Computed values

r2SCAN gives cubic AlLaO3 a Raman efficiency (strongest line) of 0 ×10⁻⁹ per cm per sr, a differential Raman cross section per unit volume summed over all lines of 0 ×10⁻⁹ per cm per sr and an average electronic permittivity εel of 4.45. In experiments on AlLaO3 (phase not stated), the electronic permittivity is 4.

r2SCAN predicts that B2 AlRh (space group Pm-3m, No. 221) has a Raman efficiency (strongest line) of 0 ×10⁻⁹ per cm per sr and a differential Raman cross section per unit volume summed over all lines of 0 ×10⁻⁹ per cm per sr.